DFT results

With r²SCAN+rVV10, we obtain for La3MgO (space group Pm-3m, #221) a formation enthalpy of -1.33 eV per atom. Calculations on Mg2V3O8 (space group C2/m) with r²SCAN+U yield a 44 component of the elastic stiffness tensor in Voigt notation of 92.1 GPa, a 55 component of the elastic stiffness tensor in Voigt notation of 67.8 GPa, a 66 component of the elastic stiffness tensor in Voigt notation of 33.0 GPa, a 15 component of the elastic stiffness tensor in Voigt notation of 23.2 GPa, a 25 component of the elastic stiffness tensor in Voigt notation of -8.9 GPa and a 35 component of the elastic stiffness tensor in Voigt notation of -56.3 GPa. Calculations on In5Ti2Zr (space group I4/mmm, #139) with r2SCAN meta-GGA yield a partial DOS of Zr 4d states at EF per eV and Zr atom of 0.61, a partial DOS of Ti 3d states at EF per eV and Ti atom of 1.05, a partial DOS of In 5s states at EF per eV and In atom of 0.015 and a partial DOS of In 5p states at EF per eV and In atom of 0.13. Calculations on Y2Ni2In (space group Cmmm) with r2SCAN meta-GGA yield a F_vib(50 K) of 24 meV atom⁻¹, a F_vib(100 K) of 19 meV atom⁻¹, a F_vib(200 K) of -4 meV atom⁻¹, a F_vib(298 K) of -39 meV atom⁻¹, a F_vib(600 K) of -189 meV atom⁻¹ and a F_vib(1000 K) of -447 meV atom⁻¹.